Computed values

GaScIn2N4 (No. 119)
functional: MACE-MPA-0 (machine-learned potential)
heat of formation: -0.3 eV/atom

BiZnF6 (No. 148)
functional: r2SCAN+rVV10
V/N: 14 A^3/atom

K2Li2GeSe4 (No. 21)
functional: r2SCAN
V/N: 26 A^3/atom

TaFe2Co (No. 216)
functional: r2SCAN
crystal density: 11.28 g/cm^3
decomposition energy (negative if stable): 67 meV atom⁻¹
cohesive energy: 5.59 eV/atom
total DOS at the Fermi energy: 0.45 per eV per atom

ordered Sn0.5Si0.5O2 (No. 3), under biaxial strain of +2% in the (001) plane
functional: PBE
calculated energy gap: 2.6 eV

orthorhombic GeS (Pnma), sheet, 2 layers
functional: LDA
cleavage energy Ecl: 0.6 J/m2

pyrite-type RuS2 (Pa-3)
functional: PBEsol
crystal density: 6.310 g/cm^3
⟨dNN⟩: 2.244 Å
lattice parameter a: 5.581 Å
⟨dNN⟩ (Ru site, 6-fold coordination): 2.335 Å
experiment: density = 6.22 g/cm³ (laurite, from X-ray cell), a = 5.58 Å (pyrite)

B2 RuSi, (1 1 0) slab, 16.6 Å thick film
functional: PBE
surface energy: 1.6 J/m2

Ca2MnZnSb2F2 (P-4m2)
functional: HSE06
calculated Eg (direct): 1.82 eV

Nb3Co6Ga2Si (No. 71)
functional: r2SCAN
crystal density: 8.61 g/cm^3
decomposition energy (negative if stable): 24 meV atom⁻¹
cohesive energy: 5.21 eV/atom
total DOS at the Fermi energy: 0.13 per eV per atom

WAs (I41md)
functional: PBEsol
remark: without LO-TO splitting
top zone-centre optical mode: 280 1/cm

NbW3Te8 (No. 6), substitutional vanadium on the Nb site, 1/4 substitution
functional: MACE-MPA-0 (machine-learned potential)
remark: doubtful: it includes the strain energy of another functional's geometry
energy of substitution: 0.5 eV

LaCuS2 (No. 14)
functional: r2SCAN
crystal density: 5.33 g/cm^3
cohesive energy: 5.13 eV/atom
experiment: density = 5.3 g/cm³ (monoclinic, single crystal, X-ray density)

fluorite ZrO2
functional: PBE
lowest ω_opt(Γ) (< 0 if imaginary): 216.6 1/cm

ScTiRuB2 (No. 26)
functional: PBEsol
V/N: 12 A^3/atom

ScRh4Be6 (No. 187)
functional: r2SCAN
crystal density: 6.53 g/cm^3
decomposition energy (negative if stable): 303 meV atom⁻¹
cohesive energy: 4.79 eV/atom
total DOS at the Fermi energy: 0.36 per eV per atom

AlB2-type MgB2 (No. 191)
functional: PBE
density of states N(E) averaged over approximately EF ± 0.2 eV: 0.235 states/eV per atom
avg. Fermi velocity vF: 8.326 10⁵ m/s

ordered Mg0.5Zn0.5Te (No. 115), under biaxial strain of -0.5% in the (001) plane
functional: PBE+D3
V/N: 31 A^3/atom

Ba2VO3F3 (No. 8)
functional: r2SCAN
V/N: 15 A^3/atom

TlHgBr3 (P4/mmm)
functional: HSE06
calculated Eg (direct): 3.06 eV

CaZnSi (No. 194)
functional: r2SCAN
crystal density: 3.51 g/cm^3
decomposition energy (negative if stable): -54 meV atom⁻¹
cohesive energy: 3.27 eV/atom
total DOS at the Fermi energy: 0.14 per eV per atom

ZrScN2 (P4/mmm), 1 + 1 superlattice
functional: PBEsol
density of states N(E) averaged over approximately EF ± 0.4 eV: 0.217 states/eV per atom
polarization-averaged intraband plasma energy: 6.681 eV
intraband plasma frequency ωp (E ∥ ab): 6.729 eV
free-carrier plasma energy in the c direction: 6.585 eV
ρ0λ averaged over transport directions: 10.57 10⁻¹⁶ Ω m²
resistivity–mean free path product in the basal plane: 10.43 10⁻¹⁶ Ω m²

BaPa2O6 (No. 225)
functional: r2SCAN
heat of formation: -3.7 eV/atom

Li2CaSiSe4 (No. 121)
functional: HSE06
calculated energy gap: 2.7 eV